Simulation summary

mercury zirconium selenide (HgZrSe2) [R-3m, No. 166]; r²SCAN+rVV10; nearest neighbours (Zr–Se) 2.69 Å; nearest neighbours (Hg–Se) 3.55 Å
La-Ag-Zn-Ga compound La2AgZn4Ga3 [P-4m2, No. 115]; r2SCAN meta-GGA; nearest neighbours (Zn–Ga) 2.47 Å; nearest neighbours (Ag–Zn) 2.59 Å; nearest neighbours (La–Ga) 3.28 Å
Co-Zn-Al compound Co2ZnAl [Fm-3m, No. 225]; r2SCAN meta-GGA; nearest neighbours (Co–Al) 2.46 Å; nearest neighbours (Co–Zn) 2.46 Å
wolframite-type FeVO4 [P2/c]; r²SCAN+U; nearest neighbours (V–O) 1.74 Å; nearest neighbours (Fe–O) 1.93 Å
Ni-Rh-Cu compound NiRh2Cu [I-4m2, No. 119]; r2SCAN meta-GGA; nearest neighbours (Ni–Rh) 2.58 Å; nearest neighbours (Rh–Cu) 2.58 Å
Fr-Au compound FrAu3 [C2/m, No. 12]; r2SCAN meta-GGA; nearest neighbours (Au–Au) 2.74 Å; nearest neighbours (Fr–Au) 3.41 Å
yttrium gallium germanide (Y2Ga3Ge2) [C2/m, No. 12]; r2SCAN meta-GGA; nearest neighbours (Ge–Ge) 2.47 Å; nearest neighbours (Ga–Ge) 2.67 Å; nearest neighbours (Y–Ge) 2.90 Å
AcAu3Si [I4mm]; r2SCAN meta-GGA; nearest neighbours (Au–Si) 2.41 Å; nearest neighbours (Ac–Au) 3.37 Å
Y2Co [Pnma]; r2SCAN meta-GGA; nearest neighbours (Y–Co) 2.62 Å
chromium nitride (Cr2N) [P-31m, No. 162]; r2SCAN meta-GGA; nearest neighbours (Cr–N) 1.97 Å
C10H16FeN6O2 [Cc]; r²SCAN+rVV10; nearest neighbours (C–H) 1.07 Å; nearest neighbours (O–N) 1.19 Å; nearest neighbours (C–N) 1.36 Å; nearest neighbours (Fe–N) 1.62 Å
W-Ir compound WIr2 [Cmcm, No. 63]; r2SCAN meta-GGA; nearest neighbours (Ir–Ir) 2.69 Å; nearest neighbours (W–Ir) 2.69 Å
barium calcium rhodium oxide (Ba3CaRh2O9) [P-3m1, No. 164]; r2SCAN meta-GGA; nearest neighbours (Rh–O) 1.90 Å; nearest neighbours (Ca–O) 2.24 Å; nearest neighbours (Ba–O) 2.88 Å
Br1 F2 Ge1 Tl1 [P21/m, No. 11]; r²SCAN+rVV10; nearest neighbours (Ge–F) 1.83 Å; nearest neighbours (Ge–Br) 2.63 Å; nearest neighbours (Tl–F) 2.76 Å
Sc-Cu compound ScCu2 [I4/mmm, No. 139]; r2SCAN meta-GGA; nearest neighbours (Cu–Cu) 2.63 Å; nearest neighbours (Sc–Cu) 2.71 Å
PdVO4 [I41md]; r2SCAN meta-GGA; nearest neighbours (V–O) 1.88 Å; nearest neighbours (Pd–O) 1.99 Å
Ni-Au-Zn compound NiAu4Zn2 [I4/mmm, No. 139]; r2SCAN meta-GGA; nearest neighbours (Au–Zn) 2.71 Å; nearest neighbours (Ni–Au) 2.71 Å
Y3Rh8In [R3m]; r2SCAN meta-GGA; nearest neighbours (Rh–Rh) 2.62 Å; nearest neighbours (Y–Rh) 3.01 Å; nearest neighbours (Rh–In) 3.04 Å
C11H15N3O7 [P-1, No. 2]; r²SCAN+rVV10; nearest neighbours (H–O) 1.02 Å; nearest neighbours (H–N) 1.03 Å; nearest neighbours (C–H) 1.08 Å; nearest neighbours (C–O) 1.23 Å; nearest neighbours (O–N) 1.23 Å; nearest neighbours (C–C) 1.38 Å
Rb4Ce3PuSe8 [R-3m]; r²SCAN+rVV10; nearest neighbours (Pu–Se) 2.96 Å; nearest neighbours (Ce–Se) 2.99 Å; nearest neighbours (Rb–Se) 3.44 Å
GdAg2CrO4 [P-3m1]; r²SCAN+U; nearest neighbours (Ag–O) 2.07 Å; nearest neighbours (Cr–O) 2.09 Å; nearest neighbours (Gd–O) 2.25 Å
strontium copper manganese sulfide (SrCuMnS3) [P21/m, No. 11]; r2SCAN meta-GGA; nearest neighbours (Cu–S) 2.27 Å; nearest neighbours (Mn–S) 2.36 Å; nearest neighbours (Sr–S) 2.99 Å
Ti-Rh-In compound TiRh3In2 [P4/mmm, No. 123]; r2SCAN meta-GGA; nearest neighbours (Ti–Rh) 2.63 Å; nearest neighbours (Rh–In) 2.78 Å
barium tin fluoride (BaSnF6) [R-3, No. 148]; r2SCAN meta-GGA; nearest neighbours (Sn–F) 1.97 Å; nearest neighbours (Ba–F) 2.80 Å
SrSnSi3O9 [P-6c2]; r2SCAN meta-GGA; nearest neighbours (Si–O) 1.61 Å; nearest neighbours (Sn–O) 2.05 Å; nearest neighbours (Sr–O) 2.64 Å
Ag3TeI [R3]; r²SCAN+rVV10; nearest neighbours (Ag–Te) 2.78 Å; nearest neighbours (Ag–I) 2.96 Å
Ti-Rh compound Ti3Rh5 [Cmmm, No. 65]; r2SCAN meta-GGA; nearest neighbours (Ti–Rh) 2.51 Å
cesium mercury indium bromide (CsHg2InBr8) [P-1, No. 2]; r²SCAN+rVV10; nearest neighbours (Hg–Br) 2.55 Å; nearest neighbours (In–Br) 2.55 Å; nearest neighbours (Cs–Br) 3.77 Å
La3PSe6 [Cmc21]; r²SCAN+rVV10; nearest neighbours (P–Se) 2.29 Å; nearest neighbours (La–Se) 2.93 Å
Ce-Zn compound CeZn5 [P6/mmm, No. 191]; r2SCAN meta-GGA; nearest neighbours (Zn–Zn) 2.61 Å; nearest neighbours (Ce–Zn) 3.10 Å
Ba2TaO3N [Cmcm]; r2SCAN meta-GGA; nearest neighbours (Ta–N) 1.98 Å; nearest neighbours (Ta–O) 2.02 Å; nearest neighbours (Ba–O) 2.74 Å
yttrium iron arsenide (YFe4As2) [P42/mnm, No. 136]; r2SCAN meta-GGA; nearest neighbours (Fe–As) 2.46 Å; nearest neighbours (Y–As) 2.95 Å